First-principles data

compound  space group  functional  result
ordered Cs0.625Rb0.375F  R-3m  r²SCAN  unit cell volume (hexagonal axes, 48 atoms) 1217 Å³
Tl2SbCl5  C2  HSEsol  unit cell volume 592.5 Å³; number of formula units Z 2
fcc Ni  -  LDA  unit cell volume (4 atoms) 40.07 Å³
BaSi2  P63/mmc  r²SCAN  unit cell volume (6 atoms) 151.6 Å³; volume per atom 25.27 Å³